Task: estimate the r2SCAN result for FrBiS2O8 in #148.
Answer: Bi 6s electron count per atom (filled states) 1.9, band center ε_6s − E_VBM of occupied Bi states -8.04 eV, Bi 6p electron count per atom (filled states) 1.1, band center ε_6p − E_VBM of occupied Bi states -5.36 eV, S 3p electron count per atom (filled states) 1.2 and band center ε_3p − E_VBM of occupied S states -6.08 eV

Task: estimate the r²SCAN+rVV10 result for Sn2CaSb in #123.
Answer: Sn 5s electron count per atom (filled states) 1.7, Sn 5s-band center vs. EF (occupied states) -6.83 eV, Sn 5p electron count per atom (filled states) 2.6, Sn 5p-band center vs. EF (occupied states) -3.09 eV, Sb 5s electron count per atom (filled states) 1.8 and Sb 5s-band center vs. EF (occupied states) -9.26 eV

Task: estimate the r2SCAN result for Al2Pt9Mn in #123.
Answer: Mn 3d electron count per atom (filled states) 5.5, Mn 3d-band center vs. EF (occupied states) -2.87 eV, Pt 5d electron count per atom (filled states) 9.0, Pt 5d-band center vs. EF (occupied states) -3.59 eV, Al 3p electron count per atom (filled states) 2.1 and Al 3p-band center vs. EF (occupied states) -5.07 eV

Task: estimate the r2SCAN result for Zn6Ag5Y3 in #71.
Answer: Y 4d electron count per atom (filled states) 2.4, Y 4d-band center vs. EF (occupied states) -2.14 eV, Ag 4d electron count per atom (filled states) 9.8, Ag 4d-band center vs. EF (occupied states) -5.29 eV, Zn 3d electron count per atom (filled states) 10 and Zn 3d-band center vs. EF (occupied states) -7.54 eV

Q: What does r²SCAN+rVV10 give for C6H4N2O10Zn in #15?
A: The Zn 3d electron count per atom (filled states) is 10, the band center ε_3d − E_VBM of occupied Zn states is -4.02 eV, the C 2p electron count per atom (filled states) is 2.2, the band center ε_2p − E_VBM of occupied C states is -5.59 eV, the O 2p electron count per atom (filled states) is 4.6 and the band center ε_2p − E_VBM of occupied O states is -3.82 eV.

Task: estimate the r2SCAN result for AcScO3 in Imma.
Answer: Sc 3d electron count per atom (filled states) 1.2, band center ε_3d − E_VBM of occupied Sc states -2.23 eV, Ac 6d electron count per atom (filled states) 1.1, band center ε_6d − E_VBM of occupied Ac states -2.16 eV, Ac 5f electron count per atom (filled states) 0.4 and band center ε_5f − E_VBM of occupied Ac states -1.61 eV

Q: What does r2SCAN give for Mn3Ni4Ga in I4/mmm?
A: The Ga 4p electron count per atom (filled states) is 2.9 and the Ga 4p-band center vs. EF (occupied states) is -4.15 eV.

Task: estimate the r2SCAN result for PdRuLa4 in #15.
Answer: La 5d electron count per atom (filled states) 2.2, La 5d-band center vs. EF (occupied states) -1.64 eV, La 4f electron count per atom (filled states) 0.2, La 4f-band center vs. EF (occupied states) -1.67 eV, Ru 4d electron count per atom (filled states) 7.3 and Ru 4d-band center vs. EF (occupied states) -2.20 eV

Q: What does r2SCAN give for Cs2U3Po2O14 in P-1?
A: The Po 6p electron count per atom (filled states) is 1.8, the band center ε_6p − E_VBM of occupied Po states is -4.02 eV, the O 2p electron count per atom (filled states) is 4.6 and the band center ε_2p − E_VBM of occupied O states is -2.21 eV.

Q: What does r2SCAN give for NbO2 in #61?
A: The Nb 4d electron count per atom (filled states) is 2.8, the Nb 4d-band center vs. EF (occupied states) is -5.45 eV, the O 2p electron count per atom (filled states) is 4.9 and the O 2p-band center vs. EF (occupied states) is -6.22 eV.

Q: What does r²SCAN+rVV10 give for AgTlRbI3 in #11?
A: The Rb 4p electron count per atom (filled states) is 6.0, the band center ε_4p − E_VBM of occupied Rb states is -9.91 eV, the Tl 6s electron count per atom (filled states) is 2.0, the band center ε_6s − E_VBM of occupied Tl states is -3.78 eV, the Tl 6p electron count per atom (filled states) is 0.9 and the Ag 4d electron count per atom (filled states) is 9.9.

Q: What does r²SCAN+rVV10 give for HgYRbI6 in #149?
A: The Rb 4p electron count per atom (filled states) is 6.0, the band center ε_4p − E_VBM of occupied Rb states is -9.85 eV, the Y 4d electron count per atom (filled states) is 1.7, the Hg 5d electron count per atom (filled states) is 10, the band center ε_5d − E_VBM of occupied Hg states is -5.81 eV and the I 5p electron count per atom (filled states) is 5.4.

Task: estimate the r2SCAN result for Zn2Au4Pd3 in #12.
Answer: Pd 4d electron count per atom (filled states) 9.5, Pd 4d-band center vs. EF (occupied states) -2.51 eV, Au 5d electron count per atom (filled states) 9.8, Au 5d-band center vs. EF (occupied states) -4.32 eV, Zn 3d electron count per atom (filled states) 10 and Zn 3d-band center vs. EF (occupied states) -7.38 eV

Task: estimate the r2SCAN result for Bi6Rh7Y4 in #229.
Answer: Bi 6p electron count per atom (filled states) 3.3 and Bi 6p-band center vs. EF (occupied states) -3.90 eV

Task: estimate the r2SCAN result for HfRb3F7 in #8.
Answer: Rb 4p electron count per atom (filled states) 6.0, band center ε_4p − E_VBM of occupied Rb states -6.91 eV, Hf 5d electron count per atom (filled states) 1.4, band center ε_5d − E_VBM of occupied Hf states -2.27 eV, F 2p electron count per atom (filled states) 5.7 and band center ε_2p − E_VBM of occupied F states -1.15 eV

Task: estimate the r2SCAN result for Zn2Ru2La2C in #12.
Answer: Zn 3d electron count per atom (filled states) 9.9, Zn 3d-band center vs. EF (occupied states) -7.24 eV, C 2p electron count per atom (filled states) 2.9 and C 2p-band center vs. EF (occupied states) -4.25 eV